compound	theory	quadrupole coupling size (Mg) [MHz]	highest NQR line (Mg) [MHz]
double perovskite La₂MgPtO₆	r2SCAN	0.387	0.111